Computed values

With r2SCAN, we obtain for full-Heusler TiRu2Ge an electrons per atom (filled shells, Ge 4p) of 2.8 and a band centre from the valence band top (filled shells, Ge 4p) of -5.18 eV. With r2SCAN+rVV10, we obtain for Fr5PdO2Se (space group P4/mmm) an electrons per atom (filled shells, Pd 4d) of 8.9, a band centre from the Fermi level (filled shells, Pd 4d) of -2.47 eV, an electrons per atom (filled shells, O 2p) of 5.2, a band centre from the Fermi level (filled shells, O 2p) of -2.89 eV, an electrons per atom (filled shells, Se 4p) of 5.3 and a band centre from the Fermi level (filled shells, Se 4p) of -1.58 eV. Calculations on Al3PtMg3Ge2 (space group P-62m) with r2SCAN yield an electrons per atom (filled shells, Pt 5d) of 9.1, a band centre from the Fermi level (filled shells, Pt 5d) of -4.33 eV, an electrons per atom (filled shells, Al 3p) of 2.4, a band centre from the Fermi level (filled shells, Al 3p) of -4.09 eV, an electrons per atom (filled shells, Ge 4s) of 1.5 and a band centre from the Fermi level (filled shells, Ge 4s) of -8.70 eV. Calculations on CrHgTeO6 (space group C2/c) with r2SCAN yield an electrons per atom (filled shells, Te 5p) of 1.2, a band centre from the valence band top (filled shells, Te 5p) of -6.13 eV, an electrons per atom (filled shells, O 2p) of 4.9 and a band centre from the valence band top (filled shells, O 2p) of -3.46 eV. With r2SCAN, we obtain for Zn2Ir4TiGe (space group P4/mmm) an electrons per atom (filled shells, Ge 4s) of 1.4, a band centre from the Fermi level (filled shells, Ge 4s) of -10.88 eV, an electrons per atom (filled shells, Ge 4p) of 3.0 and a band centre from the Fermi level (filled shells, Ge 4p) of -5.87 eV. Calculations on C17H11BrN2 (space group P-1) with r2SCAN+rVV10 yield an electrons per atom (filled shells, Br 4p) of 5.0 and a band centre from the valence band top (filled shells, Br 4p) of -2.97 eV. With r2SCAN+rVV10, we obtain for InGaSe3 (space group P61) an electrons per atom (filled shells, In 5s) of 1.0, a band centre from the valence band top (filled shells, In 5s) of -5.45 eV, an electrons per atom (filled shells, In 5p) of 1.5, an electrons per atom (filled shells, Ga 4s) of 1.0, a band centre from the valence band top (filled shells, Ga 4s) of -6.88 eV and an electrons per atom (filled shells, Ga 4p) of 1.7. With r2SCAN, we obtain for GaZn2Sc3 (space group P4/mmm) an electrons per atom (filled shells, Ga 4p) of 2.6 and a band centre from the Fermi level (filled shells, Ga 4p) of -2.45 eV. With r2SCAN, we obtain for Pd5Sb2Te2 (space group C2/m) an electrons per atom (filled shells, Te 5s) of 1.8, a band centre from the Fermi level (filled shells, Te 5s) of -11.89 eV, an electrons per atom (filled shells, Te 5p) of 4.1 and a band centre from the Fermi level (filled shells, Te 5p) of -3.79 eV. With r2SCAN+rVV10, we obtain for K5HBr4 (space group I4/mmm) an electrons per atom (filled shells, K 3p) of 6.0, a band centre from the valence band top (filled shells, K 3p) of -13.01 eV, an electrons per atom (filled shells, H 1s) of 1.6, a band centre from the valence band top (filled shells, H 1s) of -0.14 eV, an electrons per atom (filled shells, Br 4p) of 5.8 and a band centre from the valence band top (filled shells, Br 4p) of -2.12 eV. Calculations on InIrBa2N (space group P4/mmm) with r2SCAN+rVV10 yield an electrons per atom (filled shells, Ba 5p) of 5.9, a band centre from the Fermi level (filled shells, Ba 5p) of -13.64 eV, an electrons per atom (filled shells, Ir 5d) of 7.7, a band centre from the Fermi level (filled shells, Ir 5d) of -2.72 eV, an electrons per atom (filled shells, In 5s) of 1.7 and a band centre from the Fermi level (filled shells, In 5s) of -5.21 eV. With r2SCAN, we obtain for Au3BiO6 (space group C2/m) an electrons per atom (filled shells, Bi 6s) of 1.9, a band centre from the valence band top (filled shells, Bi 6s) of -9.08 eV, an electrons per atom (filled shells, Bi 6p) of 1.2, a band centre from the valence band top (filled shells, Bi 6p) of -4.50 eV, an electrons per atom (filled shells, Au 5d) of 8.8 and a band centre from the valence band top (filled shells, Au 5d) of -4.61 eV.